## Fm-3m LaTe(100) on P42/mnm RuO2(110)
r2SCAN+rVV10 results
separation work: 3.29 J m⁻²
minimum distance across the interface d_min: 2.34 Å
ΔΦ (LaTe relative to RuO2): -2.40 eV

## 4H-SiC [P63mc], Be on Si's site next to N on C's site
DFT-HSE06 results
E_bind ((Be_{Si}–N_{C})⁰ formed from Be_{Si}⁻ + N_{C}⁺, positive means attraction): 1.17 eV
E_bind ((Be_{Si}–N_{C})⁻ formed from Be_{Si}²⁻ + N_{C}⁺, positive means attraction): 1.81 eV

## Rb2MgPu2S6 [C2/m]
r2SCAN+rVV10 results
density-of-states mass of conduction electrons: 15 mₑ
conduction band effective density of states N_c at room temperature: 1.4e+21 per cm³
energy separation to the next conduction band of the same spin: 0.00 eV
E_CBM(opposite spin) − E_CBM: 1.24 eV
hole effective mass: 3.3 mₑ
m_dh*: 2.4 mₑ

## SmCrO3 [Pnma]
r2SCAN+U results
density ρ: 7.34 g/cm³
energy relative to competing phases: -101 meV per atom
measured: density = 7.352 g/cm³ (perovskite, from unit-cell volume)

## BaTiO3/LaGaO3 on SrTiO3(001)
a dielectric-dependent hybrid+SOC results
remark: this method failed a lab check: barrier for electrons
barrier height for electrons going from BaTiO3 to LaGaO3: 2.249 eV

## C4F6 [R-3m], pressurized to 6 GPa
HSE06+D3 results
calculated minimum vertical band gap: 7.495 eV

## HfTiMnNiSi2 [P21/m]
optB88-vdW results
cell volume per atom: 14.2 A^3/atom

## Ti4VAu3 [P4/mmm]
DFT-r2SCAN results
distance between the nearest titanium and vanadium atoms: 2.66 Å
distance between the nearest titanium and gold atoms: 2.80 Å